Q: What does rev-vdW-DF2 give for MoS₆Sn₂ [#148]?
A: The volume of the unit cell (hexagonal axes) is 584.8 Å³ and the number of atoms in the cell is 27.